First-principles data

r²SCAN-L gives Ti6N [P-31m] a density of states within about 0.2 eV of the Fermi level of 0.785 states/eV per atom. PBEsol gives NbPt3 [Pmmn] (+1% biaxial strain in the (001) plane, other dimensions held) a density of states within about 0.2 eV of the Fermi level of 0.608 states/eV per atom, an energy relative to the unstrained cell of 5.822 meV/atom and a mean in-plane stress, positive in tension of 6.124 GPa. HISS predicts that IrFe5 [P4/mmm] has a density of states within about 0.2 eV of the Fermi level of 0.334 states/eV per atom, a spin polarisation near the Fermi level of -38.39 % and a largest spin moment on one atom of 3.401 μB. r2SCAN gives Au2HfMg [Fm-3m] a density of states within about 0.2 eV of the Fermi level of 0.466 states/eV per atom and a mean Fermi velocity of 6.983 10⁵ m/s. PBEsol+SOC predicts that Zn3Sn [Pm-3m] has a density of states within about 0.2 eV of the Fermi level of 0.372 states/eV per atom. MGGAC gives W3Ta2N5 [Amm2] (under 2.5 GPa) a density of states within about 0.2 eV of the Fermi level of 0.373 states/eV per atom. r2SCAN gives Nb6ZnBi2 [P-62m] a density of states within about 0.2 eV of the Fermi level of 0.657 states/eV per atom, a shear modulus (Hill average) of 45.87 GPa, a Young's modulus (Hill average) of 123.8 GPa, an elastic constant C11 of 199.1 GPa, an elastic constant C12 of 127.8 GPa and an elastic constant C13 of 97.49 GPa. HSE06 gives Ag3PdLa4 [Pmm2] (under biaxial strain of +0.75% in the (001) plane) a density of states within about 0.2 eV of the Fermi level of 0.738 states/eV per atom, an energy relative to the unstrained cell of 0.505 meV/atom and a mean in-plane stress, positive in tension of 0.376 GPa. r²SCAN-L predicts that Au2Al [Cmc21] has a density of states within about 0.2 eV of the Fermi level of 0.271 states/eV per atom. r2SCAN predicts that ZnLiPt [I4mm] (in the PtAuZn lattice) has a density of states within about 0.2 eV of the Fermi level of 0.252 states/eV per atom, a mean Fermi velocity of 8.915 10⁵ m/s, a Drude plasma energy (mean over directions) of 6.066 eV, a Drude plasma energy (in the basal plane) of 6.423 eV, a Drude plasma energy (along c) of 5.279 eV and a resistivity times mean free path, ρλ (mean over directions) of 12.66 10⁻¹⁶ Ω m². SG4 predicts that a (11-20) film of Hf2YN3 (~10 Å thick, indexed on the ordered crystal's axes, outermost Y replaced by La) has a density of states within about 0.2 eV of the Fermi level of 0.436 states/eV per atom. WC gives Ni2SrAs2 [I4/mmm] a density of states within about 0.2 eV of the Fermi level of 0.649 states/eV per atom. PBEsol predicts that ZnRh3Cr2(110) surface [P4/mmm] (film 4.2 angstroms in thickness) has a density of states within about 0.2 eV of the Fermi level of 1.288 states/eV per atom, a spin polarisation near the Fermi level of 47.08 % and a largest spin moment on one atom of 2.209 μB. r2SCAN predicts that B20 nickel monosilicide (+2.4% [111] uniaxial strain) has a density of states within about 0.2 eV of the Fermi level of 0.315 states/eV per atom, an energy relative to the unstrained cell of 4.104 meV/atom and a uniaxial stress, positive in tension of 4.604 GPa. LDA predicts that Cu3Au-type Ir3Hf has a density of states within about 0.2 eV of the Fermi level of 0.716 states/eV per atom and a mean Fermi velocity of 4.968 10⁵ m/s. HSE06 gives TaSnSe2 [P63/mmc] a density of states within about 0.2 eV of the Fermi level of 0.315 states/eV per atom, a shear modulus (Hill average) of 28.38 GPa, a Young's modulus (Hill average) of 74.70 GPa, an elastic constant C11 of 141.6 GPa, an elastic constant C12 of 42.24 GPa and an elastic constant C13 of 18.67 GPa.